| crystal | space group | case | functional | remark | result |
|---|---|---|---|---|---|
| AlB2-type TaB2 | P6/mmm | spin-orbit: if heavy | Eliashberg theory (on r2SCAN's linear response, with PBEsol's spin-orbit correction) | - | ξ_0 (clean limit, r2SCAN + any SOC correction) 37 nm; superconducting gap variation across the Fermi surface (r2SCAN, SOC-corrected where applicable) 43 %; λ⟨ω²⟩ (r2SCAN, with any SOC correction) 1664 meV² |
| PdRhMgSb | #216 | - | r2SCAN | - | density of states at the Fermi level with spin-orbit coupling 0.61 per eV per atom |
| Y4S | #166 | - | optB88-vdW | - | ΔH_f -0.9 eV per atom |
| Sr5TaN4F2 | Amm2 | - | r2SCAN | - | C44 18.9 GPa; C55 25.9 GPa; C66 31.1 GPa |
| ordered Ti3Ga0.25Al0.75 | #47 | - | r2SCAN | - | Ga-site V_zz -0.74 ×10²¹ V/m²; gallium electric field gradient (EFG) asymmetry parameter 0.09; magnitude of the Ga quadrupole coupling constant 3.07 MHz; highest-frequency Ga NQR line 1.54 MHz |
| Ta4CoB | P4/mcc | - | r2SCAN | - | magnitude of the Co quadrupole coupling constant 3.19 MHz; highest-frequency Co NQR line 0.683 MHz; B-site V_zz 1.20 ×10²¹ V/m²; boron electric field gradient (EFG) asymmetry parameter 0.00; magnitude of the B quadrupole coupling constant 1.18 MHz; highest-frequency B NQR line 0.590 MHz |
| In3CuCo | #156 | - | SCAN | - | N(E) within ~0.2 eV of E_F 0.347 states/eV per atom |
| Pb3CsBr7 | #12 | - | r2SCAN+rVV10 | - | energy above the ground-state hull 44 meV per atom; cohesive energy (E_coh) 3.08 eV per atom; ρ 5.81 g cm⁻³; DFT+SOC formation energy -1.144 eV per atom |
| AuCo2Fe2Ti | #44 | (001) biaxial strain, ε = +2% | r2SCAN | doubtful | minimum optical phonon frequency ω_min at the Γ point (imaginary modes negative) 106.4 1/cm |
| SnPbF6 | #148 | - | r2SCAN shifted to the HSE06 gap | - | ordinary-ray index of refraction at a wavelength of 589 nm 1.56; RI at 589 nm (along c) 1.57 |
| SrMg2Sb2(10-11)/BaGeO3(001) stack | - | - | r2SCAN+rVV10 | - | W_sep 0.69 J m-2; minimum interfacial distance 2.00 angstrom; interface dipole 1.57 eV |
| Ca2BiF | P21/c | - | r2SCAN+SOC | The undoped crystal's own electrons and holes change the coefficient by 10 μV/K or more up to 10¹⁸ per cm³ at 900 K, and the second set's often at heavier doping and lower temperature too. Those values hang on the gap, and on giving electrons and holes the same relaxation time. r2SCAN usually makes a gap too narrow | electrical conductivity per relaxation time σ/τ of the undoped material at 600 K 0.00015 ×10¹⁸ per Ω m s; electrical conductivity per relaxation time σ/τ of the undoped material at 900 K 0.0094 ×10¹⁸ per Ω m s |
| RbK2BiBr6 | R3 | - | r2SCAN+rVV10 | - | shear modulus G 3.6 GPa; elastic modulus 10.0 GPa; Poisson's ratio (μ) 0.38; ρ 3.61 g cm⁻³; B 13.3 GPa; universal elastic anisotropy index 1.2 |
| Sn3WV12 | #47 | - | r2SCAN | - | density of states at the Fermi level with spin-orbit coupling 1.04 per eV per atom |
| PbMgS2 | #186 | - | r2SCAN+rVV10+SOC | - | harmonic mean of the directional hole effective masses 0.886 m0 |
| interface between TiAl3 and diamond(111) | - | - | r2SCAN | - | interface energy 3.19 J m-2 |